Simulation summary

[PBEsol] η-Ti3NiAl2N: resistivity ρ at 300 K = 81.0 uOhm cm
[r2SCAN] orthorhombic Na2Mg3(SO4)3(OH)2·4H2O (Cmc21): m_e*[010] = 0.55 m₀, electron mass parallel to the a-axis = 0.55 m₀, conduction-band effective mass along c = 0.56 m₀
[r2SCAN] tetragonal LaZrPd2 (P4/mmm): resistivity–mean free path product along the worst axis = 15.9 ×10⁻¹⁶ Ω m²
[r2SCAN] tetragonal Sc6CoRu (I4/mmm): atomic volume = 20.8 Å³ per atom
[PBEsol] monoclinic TaWRu4Ir2 (C2/m): atomic volume = 14.2 Å³ per atom
[PET-OMat-S (machine-learned potential)] tetragonal LaScCu2 (P4/mmm): frequency of the lowest Γ-point optical mode (negative values denote imaginary frequencies) = 72.32 cm^-1
[r²SCAN+rVV10] trigonal NiGa2Se4 (P-3m1), at a temperature of 300 K: lattice thermal conductivity (k_L) = 10 W/m·K, isotopically pure lattice thermal conductivity = 11 W/m·K, κ_ph with boundary scattering for 100 nm grains = 5.9 W/m·K, phonon thermal diffusivity D_ph = 5.9 mm²/s, heat capacity at constant volume (C_v) = 1.73 MJ/(m³ K), C_v-weighted anharmonic phonon linewidth as % of frequency = 0.92
[r²SCAN+SOC] sulphotsumoite (Bi3Te2S) (remark: The undoped crystal's own electrons and holes change the coefficient by 10 μV/K or more up to 10¹⁹ per cm³ at 300 K, up to 10²⁰ at 600 K and up to 10²⁰ at 900 K, and the second set's often at heavier doping and lower temperature too. Those values hang on the gap, and on giving electrons and holes the same relaxation time. r2SCAN usually makes a gap too narrow. HSE06 gives these bands a gap of 0.04 eV): undoped a-axis Seebeck coefficient at 300 K = 89 μV/K, undoped a-axis Seebeck coefficient at 600 K = 34 μV/K
[r2SCAN] cubic V15Rh (Pm-3m): 450 nm reflectance = 54 %, 550 nm reflectance = 54 %, 633 nm reflectance = 57 %, 650 nm reflectance = 57 %
[r2SCAN] Ta6CrRh (I4/mmm): ω_p = 5.09 eV, rms Fermi velocity ⟨v_F²⟩^(1/2) = 5.32 ×10⁵ m/s, ρλ = 11.4 ×10⁻¹⁶ Ω m², ħω_p,min = 3.62 eV, ħω_p (max) = 5.69 eV, best-axis ρλ = 9.18 ×10⁻¹⁶ Ω m²
[PBEsol] TlPbI3 (Cmcm), +1.2% biaxial strain in the (001) plane: electron effective mass m* = 0.33 m₀
[LDA] tetragonal dihafnium silicide (I4/mcm), Cd dopant on a Si site (Cd_Si), Cd doping level: 25%: DOS near E_F (about ±0.4 eV) = 0.685 states/eV per atom
[r²SCAN with HSE06 band edges] rhombohedral LaSb5O12 (R-3m), N dopant on an O site (N_O), 18h site at (0.13, 0.87, 0.72): zero-phonon line for electron capture in charge state 0 = 2.61 eV, relaxation energy for electron capture in charge state 0 = 0.96 eV, avg. phonon energy (e⁻ capture at q = 0) = 51 meV, lower limit of the Huang-Rhys parameter for electron capture at q = 0 = 18.9, classical barrier height E_b for radiationless electron capture at defect charge 0 = 0.72 eV, vertical emission energy for radiative electron capture by the 0 state = 1.65 eV
[r2SCAN] cubic Sc6Fe17Ga6As (Fm-3m): magnetization M = 1.45 Bohr magnetons per atom
[r²SCAN+U] CaMnSnO4 (Imma), at 600 K: frequency at 50% cumulative lattice thermal conductivity = 62 cm^-1, frequency at 90% cumulative lattice thermal conductivity = 219 cm^-1
[r2SCAN] tetragonal Sr2LaAl2O7 (I4/mmm): lightness (L*) = 24, a* value = -1, colour coordinate b* = -8, chroma C* = 8